DFT results

Compound	Symmetry	Theory	Remark	Formation energy per atom [eV atom⁻¹]
PdZnCuO$_4$	#74	r2SCAN+U	-	-1.0
Ba2MoWO6	Fm-3m	BLYP	doubtful: it includes the strain energy of another functional's geometry	-2.6
Mo2SiAs	P-6m2	PBEsol	-	-0.3
AlInPAs	#160	SCAN+rVV10	-	-0.5